DFT results

compound  symmetry  system  functional  remark  result
BaLaMg2Ru  P4/mmm, no. 123  -  r2SCAN  -  wavelength (dip in reflectance) 690 nm; reflectance (dip in reflectance) 40 %
MgHg2S3  Cmc21, no. 36  -  r²SCAN+rVV10  -  gap slope with pressure 36.9 meV/GPa; calculated gap slope with log volume -2.25 eV; calculated least direct gap slope with log volume -2.25 eV; hydrostatic bulk modulus 60.9 GPa
vertical ZrNCl/HfSeS heterostructure of monolayers  -  -  r²SCAN+rVV10 with HSE06 band edges  this method failed a lab check: barrier for holes  hole barrier from the lower sheet into the upper 1.247 eV
In4SnPb3  C222, no. 21  -  MACE-MPA-0 (machine-learned potential)  -  bulk modulus 37 GPa
ScZr4N  C2/c, no. 15  (2 0 -1) face  r2SCAN  -  work function 4.1 eV
MoCu5  R32, no. 155  -  r2SCAN  -  density of states within about 0.4 eV of the Fermi level 0.566 states/eV per atom; spin polarisation near the Fermi level 19.99 %; largest spin moment on one atom 1.130 μB
ordered W0.5Mo0.5O3  R-3, no. 148  -  r²SCAN+U  -  density 6.05 g/cm³; energy above competing phases 69 meV/atom
Sc2PdPt3Si4  P-4m2, no. 115  -  r2SCAN  -  plasma frequency 4.55 eV; rms Fermi velocity 5.18 ×10⁵ m/s; resistivity times mean free path 13.2 ×10⁻¹⁶ Ω m²; lowest plasma frequency 4.31 eV; highest plasma frequency 4.66 eV; resistivity times mean free path along best axis 12.3 ×10⁻¹⁶ Ω m²
Ga(IO3)3  P63, no. 173  O-site F, site 6c at 0.05 0.22 0.89  r²SCAN with HSE06 band edges  -  zero phonon line (hole capture at charge -1) 2.54 eV; relaxation energy (hole capture at charge -1) 0.83 eV; mean phonon energy (hole capture at charge -1) 57 meV; classical barrier to nonradiative capture (hole capture at charge -1) 0.89 eV; emission peak if radiative (hole capture at charge -1) 1.71 eV; emission width at 300 K (hole capture at charge -1) 0.57 eV
ScIn(BO3)2  R-3, no. 148  free carriers (electrons)  HSE06 + SOC  -  highest power factor over relaxation time (with a coefficient of at least 100 microvolt per K, 300 K) 3.2 ×10¹⁰ W/(m K² s); highest power factor over relaxation time (with a coefficient of at least 100 microvolt per K, 600 K) 12 ×10¹⁰ W/(m K² s)
MgSnO3  Pnma, no. 62  -  r2SCAN  -  mean Bader charge (Mg) 1.76 e; mean Bader charge (Sn) 2.58 e; mean Bader charge (O) -1.45 e
Ag3AsSe4  Pmn21, no. 31  Se-site P, site 4b at 0.24 0.63 0.5, in the growth that favours it most  r²SCAN+rVV10 with HSE06 band edges  further charges may be stable  formation energy with Fermi level at valence band top (charge +1) 2.06 eV; formation energy with Fermi level at valence band top (charge -1) 2.15 eV
TaWCo4  Cmmm, no. 65  -  r2SCAN  doubtful: it relaxed to a cell whose proportions differ from the given one's by over 8%  lowest optical phonon at the zone centre (negative if imaginary) 106.5 cm⁻¹
V14PdIr  Pm-3m, no. 221  -  mBEEF  -  formation energy -0.2 eV/atom
ordered Mg0.5Zn0.5Te  P-4m2, no. 115  Mg-site Al  DD-RSH-CAM  -  transition level above valence band (+1/-1) 2.76 eV; transition level below conduction band (+1/-1) 0.36 eV
Tm3Os  Pnma  -  r2SCAN  -  absorption of a small sphere in water (400 to 700 nm) 14 μm²/μm³; absorption of a small sphere in water (700 to 1350 nm) 6.0 μm²/μm³